Simulation summary

Pu<sub>2</sub>S<sub>6</sub>TiTl<sub>3</sub> (space group C2/m) by r²SCAN -> mean Tl Bader volume 29.7 Å^3, mean Pu Bader volume 20.5 Å^3, mean Ti Bader volume 10.4 Å^3, mean S Bader volume 27.4 Å^3
CrIrO<sub>6</sub>Sb (space group P4<sub>2</sub>nm) by r2SCAN+U -> mean Cr Bader volume 7.6 Å^3, mean Ir Bader volume 12.1 Å^3, mean Sb Bader volume 9.2 Å^3, mean O Bader volume 11.4 Å^3
Ti2Ir5GaB2 (space group P4/mbm) by r²SCAN -> mean Ti Bader volume 9.2 Å^3, mean Ir Bader volume 17.5 Å^3, mean Ga Bader volume 10.1 Å^3, mean B Bader volume 6.3 Å^3
hexagonal GaTaTi2C2 (space group P63/mmc) by r²SCAN -> mean Ti Bader volume 9.6 Å^3, mean Ta Bader volume 10.9 Å^3, mean Ga Bader volume 22.1 Å^3, mean C Bader volume 12.2 Å^3
Ir<sub>2</sub>La<sub>3</sub> (space group P-3m1) by r²SCAN -> mean La Bader volume 23.8 Å^3, mean Ir Bader volume 33.9 Å^3
AgPd<sub>5</sub>Sb (space group P4/mmm) by r²SCAN -> mean Pd Bader volume 17.2 Å^3, mean Ag Bader volume 15.5 Å^3, mean Sb Bader volume 17.6 Å^3
Mg<sub>2</sub>NbO<sub>6</sub>Sc (space group R3) by r²SCAN -> mean Mg Bader volume 4.7 Å^3, mean Sc Bader volume 8.5 Å^3, mean Nb Bader volume 9.0 Å^3, mean O Bader volume 13.8 Å^3
C<sub>2</sub>MnNiY (space group I-4m2) by r²SCAN -> mean Y Bader volume 14.2 Å^3, mean Mn Bader volume 9.0 Å^3, mean Ni Bader volume 9.6 Å^3, mean C Bader volume 12.0 Å^3
Pt<sub>2</sub>Rh<sub>2</sub>Ti<sub>3</sub> (space group C2/m) by r²SCAN -> mean Ti Bader volume 9.3 Å^3, mean Rh Bader volume 18.4 Å^3, mean Pt Bader volume 20.3 Å^3
Ag<sub>3</sub>AuZn<sub>4</sub> (space group I4/mmm) by r²SCAN -> mean Ag Bader volume 17.5 Å^3, mean Au Bader volume 20.8 Å^3, mean Zn Bader volume 12.7 Å^3
K<sub>2</sub>MnP<sub>2</sub>S<sub>7</sub> (space group P-1) by r2SCAN+rVV10 -> mean K Bader volume 21.6 Å^3, mean Mn Bader volume 10.4 Å^3, mean P Bader volume 10.4 Å^3, mean S Bader volume 30.7 Å^3
Cu<sub>2</sub>InPt<sub>3</sub> (space group Cmmm) by r²SCAN -> mean Pt Bader volume 18.0 Å^3, mean Cu Bader volume 10.4 Å^3, mean In Bader volume 13.5 Å^3
Ba(IO<sub>3</sub>)<sub>2</sub>·H<sub>2</sub>O (space group C2/c) by r²SCAN -> mean Ba Bader volume 23.6 Å^3, mean H Bader volume 1.8 Å^3, mean I Bader volume 18.4 Å^3, mean O Bader volume 16.4 Å^3
HMnO<sub>7</sub>P<sub>2</sub> (space group P2<sub>1</sub>/c) by r2SCAN+U -> mean Mn Bader volume 8.0 Å^3, mean H Bader volume 1.2 Å^3, mean P Bader volume 2.8 Å^3, mean O Bader volume 15.5 Å^3
C<sub>16</sub>H<sub>12</sub>CdN<sub>6</sub>S<sub>4</sub> (space group P2<sub>1</sub>/c) by r2SCAN+rVV10 -> mean Cd Bader volume 15.1 Å^3, mean C Bader volume 10.7 Å^3, mean N Bader volume 18.1 Å^3, mean H Bader volume 5.3 Å^3, mean S Bader volume 29.7 Å^3
CaI<sub>4</sub>Ra (space group P2/c) by r2SCAN+rVV10 -> mean Ra Bader volume 33.1 Å^3, mean Ca Bader volume 15.1 Å^3, mean I Bader volume 54.1 Å^3
C<sub>5</sub>H<sub>4</sub>BrCl<sub>2</sub>CuN (space group C2/c) by r2SCAN+rVV10 -> mean N Bader volume 12.1 Å^3, mean H Bader volume 6.2 Å^3, mean Cu Bader volume 11.1 Å^3, mean C Bader volume 10.6 Å^3, mean Br Bader volume 36.1 Å^3, mean Cl Bader volume 30.3 Å^3
NiSb2F8·6H2O (space group P21/c) by r2SCAN+U+rVV10 -> mean Ni Bader volume 9.0 Å^3, mean Sb Bader volume 18.6 Å^3, mean O Bader volume 16.1 Å^3, mean H Bader volume 1.6 Å^3, mean F Bader volume 14.7 Å^3
Au<sub>2</sub>PdSn (space group I-4m2) by r²SCAN -> mean Au Bader volume 19.1 Å^3, mean Pd Bader volume 16.6 Å^3, mean Sn Bader volume 16.5 Å^3
Sc3Al (space group Immm) by r²SCAN -> mean Sc Bader volume 15.9 Å^3, mean Al Bader volume 34.9 Å^3
Ca<sub>2</sub>GaNi<sub>16</sub> (space group R3m) by r²SCAN -> mean Ca Bader volume 12.1 Å^3, mean Ni Bader volume 12.5 Å^3, mean Ga Bader volume 12.0 Å^3
cubic CuNH3Cl (space group I213) by r2SCAN+rVV10 -> mean Cu Bader volume 16.5 Å^3, mean N Bader volume 14.6 Å^3, mean H Bader volume 3.4 Å^3, mean Cl Bader volume 29.3 Å^3
Pd<sub>8</sub>SeTe<sub>2</sub> (space group C2/m) by r²SCAN -> mean Pd Bader volume 16.4 Å^3, mean Te Bader volume 19.4 Å^3, mean Se Bader volume 17.4 Å^3
AlGe (space group Cm) by r²SCAN -> mean Al Bader volume 9.4 Å^3, mean Ge Bader volume 32.2 Å^3
NaGe2N3 (space group Cmc21) by r²SCAN -> mean Na Bader volume 8.2 Å^3, mean Ge Bader volume 8.8 Å^3, mean N Bader volume 15.7 Å^3
ZnGa15 (space group P-6m2) by r²SCAN -> mean Zn Bader volume 15.8 Å^3, mean Ga Bader volume 18.7 Å^3
C<sub>2</sub>CsI<sub>3</sub>N<sub>2</sub> (space group Pmmn) by r2SCAN+rVV10 -> mean Cs Bader volume 38.3 Å^3, mean C Bader volume 12.6 Å^3, mean N Bader volume 23.1 Å^3, mean I Bader volume 44.2 Å^3
AlBa<sub>4</sub>NbO<sub>8</sub> (space group Cmmm) by r²SCAN -> mean Ba Bader volume 22.9 Å^3, mean Al Bader volume 3.5 Å^3, mean Nb Bader volume 8.8 Å^3, mean O Bader volume 13.8 Å^3
BCoO<sub>3</sub> (space group P-1) by r2SCAN+U -> mean Co Bader volume 9.1 Å^3, mean B Bader volume 1.6 Å^3, mean O Bader volume 15.5 Å^3
Al<sub>9</sub>Cu<sub>2</sub>Sr<sub>3</sub> (space group Immm) by r²SCAN -> mean Sr Bader volume 18.6 Å^3, mean Cu Bader volume 21.9 Å^3, mean Al Bader volume 21.3 Å^3
SSb (space group P-3m1) by r2SCAN+rVV10 -> mean Sb Bader volume 24.6 Å^3, mean S Bader volume 27.0 Å^3
F<sub>4</sub>NaZn (space group P2<sub>1</sub>/c) by r²SCAN -> mean Na Bader volume 8.3 Å^3, mean Zn Bader volume 7.5 Å^3, mean F Bader volume 14.9 Å^3